Simulation summary

| Crystal | Space group | System | experimental value | Theory | Remark | Result |
|---|---|---|---|---|---|---|
| ZrTiN₂ | R-3m, rhombohedral | - | - | r²SCAN | - | density ρ 6.43 g/cm^3; E_hull (compound itself excluded from the hull) 60 meV atom⁻¹; cohesive energy 6.87 eV atom⁻¹; DOS at the Fermi level 0.39 per eV per atom |
| glassy As₃₂In₅Se₆₃ | - | - | - | r2SCAN+rVV10 | a learned potential made the glass | density ρ 4.518 g/cm^3; E-modulus 15.506 GPa; mean coordination number ⟨r⟩ 2.520; bond length (mean) 2.464 Å; ΔE_form -0.086 eV atom⁻¹ |
| BaZnNiGa | R3m, rhombohedral | - | - | r²SCAN | - | density ρ 6.012 g/cm^3; ⟨d_NN⟩ 2.662 Å; cell length a 4.255 Å; c 17.50 Å; avg. NN distance at the Zn site (6 neighbors) 2.502 Å |
| Hf₁₂TlPbGe₄C₆ | Amm2, orthorhombic | nonmagnetic calculation | - | r²SCAN | - | density ρ 12.22 g/cm^3; cohesive energy 6.74 eV atom⁻¹; DOS at the Fermi level 0.33 per eV per atom |
| LiBa₃LuSi₂N₆ | Cc, monoclinic | - | - | r²SCAN | - | density ρ 5.63 g/cm^3; E_hull (compound itself excluded from the hull) 75 meV atom⁻¹; cohesive energy 5.06 eV atom⁻¹ |
| Mn₁₃O₁₆(PO₄)₂ | I4₁22, tetragonal | - | - | r2SCAN+U | - | density ρ 4.62 g/cm^3; E_hull (compound itself excluded from the hull) 16 meV atom⁻¹ |
| Ir₉HgSn₈Te₂ | P-3m1, trigonal | - | - | r²SCAN | - | density ρ 12.20 g/cm^3; cohesive energy 4.98 eV atom⁻¹; DOS at the Fermi level 0.418 per eV per atom |
| LaAu9Zn3 | C2/m | - | - | r²SCAN | - | density ρ 14.8 g/cm^3 |
| TbCu4In | F-43m | - | - | r²SCAN | - | density ρ 9.47 g/cm^3; E_hull (compound itself excluded from the hull) -28 meV atom⁻¹; DOS at the Fermi level 0.04 per eV per atom |
| TiFeCo₂ | P4/mmm, tetragonal | - | - | r²SCAN | - | density ρ 7.47 g/cm^3; E_hull (compound itself excluded from the hull) 57 meV atom⁻¹; cohesive energy 4.96 eV atom⁻¹; DOS at the Fermi level 0.58 per eV per atom |
| BaSrInTaO₆ | R3, rhombohedral | - | - | r²SCAN | - | density ρ 7.36 g/cm^3; E_hull (compound itself excluded from the hull) 15 meV atom⁻¹; cohesive energy 6.09 eV atom⁻¹ |
| VSiF₇ | P-1, triclinic | - | - | r2SCAN+U+rVV10 | - | density ρ 2.79 g/cm^3; E_hull (compound itself excluded from the hull) 86 meV atom⁻¹ |
| NbIn₅Al | Pm, monoclinic | - | - | r²SCAN | - | density ρ 6.96 g/cm^3; cohesive energy 3.22 eV atom⁻¹; DOS at the Fermi level 0.43 per eV per atom |
| glassy 81.8La₂O₃-9.1BaO-9.1HfO₂ (mol%) | - | - | - | r2SCAN+rVV10 | a learned potential made the glass | density ρ 6.186 g/cm^3; E-modulus 70.885 GPa; average cation coordination 6.104; bond length (mean) 2.437 Å; ΔE_form -3.615 eV atom⁻¹ |
| Ba₈PdAu₂P | P2/m, monoclinic | - | - | r²SCAN | - | density ρ 4.74 g/cm^3 |
| V₃Pt₄ | I4/mmm, tetragonal | - | - | r²SCAN | - | density ρ 15.41 g/cm^3; E_hull (compound itself excluded from the hull) 34 meV atom⁻¹; cohesive energy 5.87 eV atom⁻¹; DOS at the Fermi level 0.73 per eV per atom |
| Rb12Th6Se19 | P1 | no spin | - | r2SCAN+rVV10 | - | density ρ 5.12 g/cm^3; cohesive energy 4.45 eV atom⁻¹ |
| Ga3Br5 | P1 | - | - | r2SCAN+rVV10 | - | density ρ 3.98 g/cm^3; E_hull (compound itself excluded from the hull) 42 meV atom⁻¹; cohesive energy 2.81 eV atom⁻¹ |
| NbRuIrCu | Pmmm, orthorhombic | - | - | r²SCAN | - | density ρ 13.18 g/cm^3; ⟨d_NN⟩ 2.666 Å; cell length a 3.618 Å; cell parameter along the b axis 3.916 Å; c 3.998 Å; avg. NN distance at the Cu site (12 neighbors) 2.720 Å |
| CrVO₅ | P2₁/m, monoclinic | - | - | r2SCAN+U+rVV10 | - | density ρ 3.95 g/cm^3; E_hull (compound itself excluded from the hull) 88 meV atom⁻¹ |
| 1T-NbS2 | P-3m1 | no spin | NbS2 (phase not stated): density = 4.4 g/cm³, cohesive energy = 5.68 eV per atom | r2SCAN+rVV10 | - | density ρ 4.47 g/cm^3; cohesive energy 5.49 eV atom⁻¹; DOS at the Fermi level 0.64 per eV per atom |
| CuPtSe₂ | Pmmm, orthorhombic | - | - | r2SCAN+rVV10 | - | density ρ 8.21 g/cm^3; cohesive energy 4.11 eV atom⁻¹; DOS at the Fermi level 0.306 per eV per atom |
| barium digermanate (BaGe₂O₅) | C2/c, monoclinic | - | - | HSE06 | - | density ρ 5.826 g/cm^3; ⟨d_NN⟩ 1.887 Å; cell length a 6.949 Å; cell parameter along the b axis 9.234 Å; c 6.983 Å; angle between the a and c axes of the conventional cell 112.7 degrees |
| Mg2CoV2O8 | Cmce | - | - | r2SCAN+U | - | density ρ 3.91 g/cm^3; E_hull (compound itself excluded from the hull) -3 meV atom⁻¹ |
| CaBiSbO₆ | P312, trigonal | - | - | HSE06 | - | density ρ 6.106 g/cm^3; ⟨d_NN⟩ 2.053 Å; cell length a 5.384 Å; c 5.056 Å; average distance from Bi to its 6 nearest neighbors 2.092 Å; average distance from Sb to its 6 nearest neighbors 1.994 Å |
| Ta₂FeCoRh₂Zn₂ | P-4m2, tetragonal | - | - | r²SCAN | - | density ρ 12.2 g/cm^3 |
| PdPt₅Cu₄ | P4/mmm, tetragonal | - | - | r²SCAN | - | density ρ 16.1 g/cm^3 |
| RbHgI₃ | P2₁/c, monoclinic | - | - | r2SCAN+rVV10 | - | density ρ 5.20 g/cm^3; E_hull (compound itself excluded from the hull) -4 meV atom⁻¹; cohesive energy 2.09 eV atom⁻¹ |
| Ga9Sb8N | P1 | - | - | r²SCAN | - | density ρ 5.59 g/cm^3; E_hull (compound itself excluded from the hull) 125 meV atom⁻¹; cohesive energy 2.97 eV atom⁻¹; DOS at the Fermi level 0.00 per eV per atom |
| glassy Ge₁₅Se₆₇Te₁₈ | - | - | - | r2SCAN+rVV10 | a learned potential made the glass | density ρ 4.490 g/cm^3; E-modulus 14.104 GPa; mean coordination number ⟨r⟩ 2.327; bond length (mean) 2.444 Å; ΔE_form -0.044 eV atom⁻¹ |
| SrFeAsO | P2₁/m, monoclinic | - | - | r²SCAN | - | density ρ 5.51 g/cm^3; E_hull (compound itself excluded from the hull) -11 meV atom⁻¹; cohesive energy 4.60 eV atom⁻¹ |
| glassy 39.4Al₂O₃-40.9HfO₂-12.1Sc₂O₃-7.6SiO₂ (mol%) | - | - | - | r2SCAN+rVV10 | a learned potential made the glass | density ρ 5.331 g/cm^3; E-modulus 144 GPa; average cation coordination 5.30; bond length (mean) 1.960 Å; ΔE_form -3.44 eV atom⁻¹ |